## monoclinic ordered CaGa1.5Al0.5 (Cm)
MACE-MPA-0 (machine-learned potential) results
bulk modulus: 46 GPa

## CaMn2F6 (P-3m1)
r2SCAN+U results
energy of formation: -3.4 eV per atom

## orthorhombic manganese tantalum tungsten selenide (MnTaW6Se16) (Amm2)
r²SCAN results
volume: 22 Å³ per atom

## hexagonal Mn-Pt compound MnPt5 (P-62m)
r²SCAN results
net moment: 0.0 μB per atom

## β-Si3N4 (P6_3/m), B-O pair (B_Si–O_N)
r²SCAN results
metastable transition level above valence band (0/-1): 4.89 eV
metastable transition level above valence band (-1/-2): 4.06 eV

## monoclinic Na2Zn3(SeO3)4 (C2/c)
HSE06 results
lattice constant a: 12.555 Å
lattice constant b: 6.732 Å
lattice constant c: 14.744 Å
cell angle β: 89.91 degrees

## InSb3STe5 (Cm), sheet, 2 layers
vdW-DF3-opt2 results
remark: doubtful
surface ionization energy: 5.3 eV

## tetragonal SrTi2As2O (P4/mmm)
r²SCAN results
net moment: 0.0 μB per atom

## orthorhombic SiP2 (Pnma), T = 600 K
r2SCAN+rVV10 results
median speed (heat carriers along the worst direction): 1.6 km/s
median lifetime (heat carriers along the worst direction): 32 ps

## tungsten(110) [Im-3m]/lanthanum hafnate (110) [Fd-3m] interface
r2SCAN+rVV10 with HSE06 band edges results
remark: this method failed a lab check: a barrier's change between two metals on one substrate
electron barrier: 2.29 eV
hole barrier: 3.61 eV

## monoclinic C12H12O6P2 (P2_1/c)
r2SCAN+rVV10 results
calculated least direct gap: 3.25 eV

## rhombohedral cadmium gallium chromium oxide (Cd2Ga3CrO8) (R-3m)
r2SCAN+U results
mean electron mass: 0.28 electron masses